Simulation summary

At the PBEsol level, titanium monosilicide (TiSi) (space group Cmmm) shows a cell volume V (Z = 2) of 56.43 Å³.
At the optB88-vdW level, NbZrSe2Te2 (space group C2/m) shows a cell volume V of 329.6 Å³ and a number of formula units Z of 2.
At the r2SCAN+rVV10 level, α-beryllium sulphate shows a cell volume V (Z = 2) of 135.1 Å³ and a volume per atom of 11.26 Å³.
At the PBE+D3(BJ) level, SnMgO2 (space group P4mm) shows a cell volume V of 68.31 Å³, a number of atoms in the cell of 4 and a volume per atom of 17.08 Å³.
At the LDA level, Ba2Au6AgZn (space group C2/m) shows a cell volume V (20 atoms) of 477.3 Å³.
At the MACE-MPA-0+D3(BJ) (machine-learned potential) level, Hf2ZrS4Se2 (space group Cm) shows a cell volume V (18 atoms) of 405.0 Å³ and a volume per atom of 22.50 Å³.
At the r2SCAN+rVV10 level, BaSn (space group Cmcm) shows a cell volume V of 313.3 Å³, a number of atoms in the cell of 8 and a volume per atom of 39.16 Å³.
At the r2SCAN level, Mn5Ga2Al (space group I4/mmm) shows a cell volume V of 224.5 Å³ and a number of atoms in the cell of 16.
According to PBE, Sn3Ge5 (space group Pm) has a cell volume V of 459.5 Å³, a number of formula units Z of 2 and a volume per atom of 28.72 Å³.
At the HSEsol level, HfSc3Ni2 (space group Fmm2) shows a cell volume V (Z = 4) of 439.7 Å³.
At the HSE06 level, WGa2 (space group R-3m) shows a cell volume V (hexagonal axes, 18 atoms) of 297.5 Å³.
According to optB88-vdW, Ge2S3Se (space group P3m1) has a cell volume V of 127.4 Å³ and a number of formula units Z of 1.
According to PBEsol, W2Mo8AlNi (space group P-1) has a cell volume V of 179.7 Å³ and a number of formula units Z of 1.
At the PET-OMat-S (machine-learned potential) level, FeNi4Pt (space group Amm2) shows a cell volume V (Z = 2) of 141.9 Å³ and a volume per atom of 11.82 Å³.
At the SCAN level, scandium niobate (ScNbO4) (space group Cmmm) shows a cell volume V of 141.9 Å³ and a number of atoms in the cell of 12.
According to GFN1-xTB (tight binding), SnSi5Ge6 (space group Cm) has a cell volume V of 570.9 Å³ and a number of formula units Z of 2.
According to r2SCAN, PtTl (space group P6/mmm) has a cell volume V (6 atoms) of 131.2 Å³ and a volume per atom of 21.87 Å³.
At the MACE-MPA-0 (machine-learned potential) level, Ba5Mg (space group C2/m) shows a cell volume V of 666.5 Å³ and a number of formula units Z of 2.
According to PBEsol, V3WAl2C2 (space group P3m1) has a cell volume V (8 atoms) of 96.46 Å³.
At the PBEsol level, HfCuGe (space group Pnma) shows a cell volume V of 185.2 Å³ and a number of atoms in the cell of 12.
At the PBEsol level, Cs2TeCl4Br2 (space group I4/mmm) shows a cell volume V (Z = 2) of 595.2 Å³ and a volume per atom of 33.07 Å³.
According to PBEsol, ordered Zn0.5Hg0.5S (space group P-4m2) has a cell volume V (4 atoms) of 88.60 Å³ and a volume per atom of 22.15 Å³.
At the r2SCAN+D3(BJ)-ATM level, K2PtAs2 (space group Cmcm) shows a cell volume V (20 atoms) of 547.1 Å³ and a volume per atom of 27.36 Å³.
According to PBEsol, spinel CdY2S4 has a cell volume V (56 atoms) of 1381 Å³.